First-principles data

With LDA, we obtain for monoclinic BrF<sub>2</sub>HgRb [P2<sub>1</sub>/m] (remark: doubtful: it includes the strain energy of another functional's geometry) an enthalpy of formation of -1.81 eV/atom.